crystal; symmetry; system; method; remark; result; lab value
chalcopyrite MgSiN₂; I4̄2d, no. 122; -; r2SCAN+rVV10; -; "density ρ 3.18 g/cm^3; energy relative to competing phases 32 meV per atom; cohesive energy Ec 5.45 eV atom⁻¹"; MgSiN2 (Pna21): density 3.12 g/cm³ (X-ray density, X-ray powder diffraction)
Cu₂O(SeO₄); C2/c, no. 15; -; r2SCAN; -; "density ρ 5.14 g/cm^3; energy relative to competing phases 67 meV per atom; cohesive energy Ec 3.71 eV atom⁻¹"; -
TiCo7; Fm-3m; -; r2SCAN; -; "density ρ 8.44 g/cm^3; cohesive energy Ec 4.77 eV atom⁻¹; density of states at the Fermi energy 0.49 per eV per atom"; -
LiCa₂Cu₄FeO₈; P4̄m2, no. 115; -; r2SCAN+U; -; "density ρ 5.09 g/cm^3; energy relative to competing phases 115 meV per atom"; -
K₉Co₇O₁₆; P2, no. 3; -; r2SCAN+U; -; density ρ 3.30 g/cm^3; -
Cd₃SbO₄(BO₃); Pna2₁, no. 33; -; r2SCAN; -; "density ρ 5.85 g/cm^3; energy relative to competing phases 127 meV per atom; cohesive energy Ec 4.22 eV atom⁻¹"; -
ordered Ga₀.₅Al₁.₅O₃; Cm, no. 8; -; r2SCAN; -; "density ρ 4.26 g/cm^3; energy relative to competing phases 17 meV per atom; cohesive energy Ec 6.05 eV atom⁻¹"; -
K₃CeP₂S₈; P2₁/c, no. 14; -; r2SCAN+rVV10; elastically unstable; density ρ 2.65 g/cm^3; -
ScNi3Cu2; P213; -; r2SCAN; -; "density ρ 7.73 g/cm^3; energy relative to competing phases 7 meV per atom; cohesive energy Ec 4.56 eV atom⁻¹; density of states at the Fermi energy 0.49 per eV per atom"; -
Rb2LiIrO6; Fm-3m; -; r2SCAN; -; "density ρ 5.604 g/cm^3; mean nearest-neighbor separation 2.107 Å; unit-cell edge length a 8.205 Å; average distance from the Li site to its 6 nearest neighbors 2.244 Å"; -
normal spinel MgAl₂O₄; -; -; r2SCAN; -; "density ρ 3.58 g/cm^3; energy relative to competing phases -41 meV per atom; cohesive energy Ec 6.15 eV atom⁻¹"; density 3.6 g/cm³, cohesive energy 6.101 eV per atom
MoS₃; P3̄m1, no. 164; -; r2SCAN+rVV10; -; "density ρ 4.29 g/cm^3; energy relative to competing phases 264 meV per atom; cohesive energy Ec 4.29 eV atom⁻¹; density of states at the Fermi energy 0.17 per eV per atom"; -
tantalum aluminum barium oxide glass (Al/(Ta+Al+Ba) = 0.18, Ba/(Ta+Al+Ba) = 0.11); -; -; r2SCAN+rVV10; a learned potential made the glass; "density ρ 6.806 g/cm^3; Young's modulus of elasticity 87.959 GPa; ⟨CN_cation⟩ 5.772; average bond length 2.088 Å; formation energy E_f -3.111 eV atom⁻¹"; -
theta-CuAl2; I4/mcm; -; r2SCAN; -; "density ρ 4.52 g/cm^3; energy relative to competing phases 52 meV per atom; cohesive energy Ec 3.85 eV atom⁻¹; density of states at the Fermi energy 0.32 per eV per atom"; density 4.36 g/cm³ (θ)
Fe₃Si; Fm3̄m, no. 225; -; r2SCAN; -; "density ρ 7.31 g/cm^3; energy relative to competing phases -13 meV per atom; cohesive energy Ec 4.87 eV atom⁻¹; density of states at the Fermi energy 0.69 per eV per atom"; density 7.182 g/cm³ (D0_3, X-ray)
Mo3W3Si2; R32; 1 + 1 superlattice; r2SCAN; -; "density ρ 12.65 g/cm^3; mean nearest-neighbor separation 2.520 Å; unit-cell edge length a 6.928 Å; cell parameter along the c axis 8.484 Å; mean bond length at the Mo site for 14-fold coordination 2.847 Å; mean bond length at the W site for 14-fold coordination 2.846 Å"; -
PtIn₆Ga₂O₈; Fm3̄m, no. 225; -; r2SCAN; -; "density ρ 7.58 g/cm^3; energy relative to competing phases -36 meV per atom; cohesive energy Ec 4.52 eV atom⁻¹"; -
BeMg₄Se₃Te₂; Imm2, no. 44; -; r2SCAN; -; "density ρ 3.691 g/cm^3; mean nearest-neighbor separation 2.562 Å; unit-cell edge length a 4.189 Å; cell parameter along the b axis 4.225 Å; cell parameter along the c axis 30.42 Å; average distance from the Mg site to its 4 nearest neighbors 2.640 Å"; -
YNi₃ZnB; P6/mmm, no. 191; -; r2SCAN; -; "density ρ 7.43 g/cm^3; energy relative to competing phases -57 meV per atom; cohesive energy Ec 4.82 eV atom⁻¹; density of states at the Fermi energy 0.37 per eV per atom"; -
InCrO4F; C2/m; -; r2SCAN; -; density ρ 3.80 g/cm^3; -
Ni₉GaGe₂; I4/mmm, no. 139; I4/mmm order with 56% unlike pairs; r2SCAN; -; "density ρ 9.304 g/cm^3; mean nearest-neighbor separation 2.497 Å; unit-cell edge length a 5.001 Å; cell parameter along the c axis 21.22 Å"; -
Ca₂PdGa₇; P4̄m2, no. 115; -; r2SCAN; -; density ρ 5.80 g/cm^3; -
a-Al₀.₃₅Ti₀.₃₅La₀.₃O₁.₆₇₅; -; -; r2SCAN+rVV10; a learned potential made the glass; "density ρ 4.542 g/cm^3; Young's modulus of elasticity 100.899 GPa; ⟨CN_cation⟩ 5.626; average bond length 2.121 Å; formation energy E_f -3.452 eV atom⁻¹"; -
Co4Ni2Rh3; C2/m; -; r2SCAN; -; density ρ 10.2 g/cm^3; -